Task: estimate the r²SCAN + spin-orbit coupling result for electrons in Ca$_{2}$As [I4/mmm, tetragonal] (remark: The undoped crystal's own electrons and holes change the coefficient by 10 μV/K or more up to 10²⁰ per cm³ at 300 K, up to 10²⁰ at 600 K and up to 10²¹ at 900 K, and the second set's often at heavier doping and lower temperature too. Those values hang on the overlap, and on giving electrons and holes the same relaxation time. r2SCAN can close a real gap. HSE06 gives these bands a gap of 0.39 eV).
Answer: thermopower at 900 K for a doping level of 1e+18 cm⁻³ -34 uV/K, thermopower at 900 K for a doping level of 1e+19 cm⁻³ -35 uV/K, thermopower at 900 K for a doping level of 1e+20 cm⁻³ -43 uV/K and thermopower at 900 K for a doping level of 1e+21 cm⁻³ -72 uV/K

Q: What does r²SCAN + spin-orbit coupling give for holes in C$_{6}$H$_{12}$MgO$_{14}$P$_{2}$ [P-1, triclinic] (remark: The holes are so heavy that they may hop rather than move in bands, which the calculation assumes)?
A: The thermopower at 900 K for a doping level of 1e+18 cm⁻³ is 794 uV/K, the thermopower at 900 K for a doping level of 1e+19 cm⁻³ is 595 uV/K, the thermopower at 900 K for a doping level of 1e+20 cm⁻³ is 397 uV/K and the thermopower at 900 K for a doping level of 1e+21 cm⁻³ is 194 uV/K.

Q: What does HSE06 + spin-orbit coupling give for electrons in CdAl$_{4}$As$_{4}$S [R3m, rhombohedral]?
A: The thermopower at 900 K for a doping level of 1e+18 cm⁻³ is -620 uV/K, the thermopower at 900 K for a doping level of 1e+19 cm⁻³ is -422 uV/K, the thermopower at 900 K for a doping level of 1e+20 cm⁻³ is -230 uV/K and the thermopower at 900 K for a doping level of 1e+21 cm⁻³ is -79 uV/K.

Q: What does HSE06 + spin-orbit coupling give for electrons in scheelite-type YVO4 [I41/a]?
A: The thermopower at 900 K for a doping level of 1e+18 cm⁻³ is -855 uV/K, the thermopower at 900 K for a doping level of 1e+19 cm⁻³ is -657 uV/K, the thermopower at 900 K for a doping level of 1e+20 cm⁻³ is -459 uV/K and the thermopower at 900 K for a doping level of 1e+21 cm⁻³ is -261 uV/K.

Task: estimate the r²SCAN + spin-orbit coupling result for electrons in cadmium metagermanate ilmenite [R-3, rhombohedral].
Answer: thermopower at 900 K for a doping level of 1e+18 cm⁻³ -449 uV/K, thermopower at 900 K for a doping level of 1e+19 cm⁻³ -255 uV/K and thermopower at 900 K for a doping level of 1e+20 cm⁻³ -96 uV/K

Q: What does HSE06 + spin-orbit coupling give for electrons in Te$_{3}$Se$_{4}$ [C2/m, monoclinic]?
A: The thermopower at 900 K for a doping level of 1e+18 cm⁻³ is 7 uV/K, the thermopower at 900 K for a doping level of 1e+19 cm⁻³ is 8 uV/K, the thermopower at 900 K for a doping level of 1e+20 cm⁻³ is 9 uV/K and the thermopower at 900 K for a doping level of 1e+21 cm⁻³ is 20 uV/K.

Q: What does r²SCAN + spin-orbit coupling give for holes in AgAuP3 [C2/m] (remark: The undoped crystal's own electrons and holes change the coefficient by 10 μV/K or more up to 10¹⁸ per cm³ at 300 K, up to 10¹⁹ at 600 K and up to 10²⁰ at 900 K, and the second set's often at heavier doping and lower temperature too. Those values, of which some even have their sign reversed, hang on the gap, and on giving electrons and holes the same relaxation time. r2SCAN usually makes a gap too narrow. HSE06 gives these bands a gap of 0.56 eV)?
A: The thermopower at 900 K for a doping level of 1e+18 cm⁻³ is -75 uV/K, the thermopower at 900 K for a doping level of 1e+19 cm⁻³ is 14 uV/K, the thermopower at 900 K for a doping level of 1e+20 cm⁻³ is 174 uV/K and the thermopower at 900 K for a doping level of 1e+21 cm⁻³ is 85 uV/K.

Task: estimate the r²SCAN + spin-orbit coupling result for holes in AgInS2 [Pna21] (remark: The undoped crystal's own electrons and holes change the coefficient by 10 μV/K or more up to 10¹⁸ per cm³ at 900 K, and the second set's often at heavier doping and lower temperature too. Those values hang on the gap, and on giving electrons and holes the same relaxation time. r2SCAN usually makes a gap too narrow. HSE06 gives these bands a gap of 1.61 eV).
Answer: thermopower at 900 K for a doping level of 1e+18 cm⁻³ 518 uV/K, thermopower at 900 K for a doping level of 1e+19 cm⁻³ 539 uV/K, thermopower at 900 K for a doping level of 1e+20 cm⁻³ 346 uV/K and thermopower at 900 K for a doping level of 1e+21 cm⁻³ 165 uV/K

Task: estimate the r²SCAN + spin-orbit coupling result for electrons in BaSb2B2O7 [R32].
Answer: thermopower at 900 K for a doping level of 1e+18 cm⁻³ -689 uV/K, thermopower at 900 K for a doping level of 1e+19 cm⁻³ -490 uV/K, thermopower at 900 K for a doping level of 1e+20 cm⁻³ -292 uV/K and thermopower at 900 K for a doping level of 1e+21 cm⁻³ -104 uV/K

Task: estimate the r²SCAN + spin-orbit coupling result for holes in SrCuSbOSe$_{2}$ [P2$_{1}$/m, monoclinic] (remark: The undoped crystal's own electrons and holes change the coefficient by 10 μV/K or more up to 10¹⁸ per cm³ at 900 K, and the second set's often at heavier doping and lower temperature too. Those values hang on the gap, and on giving electrons and holes the same relaxation time. r2SCAN usually makes a gap too narrow. HSE06 gives these bands a gap of 1.78 eV).
Answer: thermopower at 900 K for a doping level of 1e+18 cm⁻³ 451 uV/K, thermopower at 900 K for a doping level of 1e+19 cm⁻³ 596 uV/K and thermopower at 900 K for a doping level of 1e+20 cm⁻³ 403 uV/K

Q: What does HSE06 + spin-orbit coupling give for electrons in Ti$_{2}$TeSe$_{6}$ [C2/m, monoclinic]?
A: The thermopower at 900 K for a doping level of 1e+18 cm⁻³ is 42 uV/K, the thermopower at 900 K for a doping level of 1e+19 cm⁻³ is -47 uV/K, the thermopower at 900 K for a doping level of 1e+20 cm⁻³ is -311 uV/K and the thermopower at 900 K for a doping level of 1e+21 cm⁻³ is -173 uV/K.

Q: What does r²SCAN + spin-orbit coupling give for electrons in β-indium(II) selenide?
A: The thermopower at 900 K for a doping level of 1e+18 cm⁻³ is -375 uV/K and the thermopower at 900 K for a doping level of 1e+19 cm⁻³ is -194 uV/K.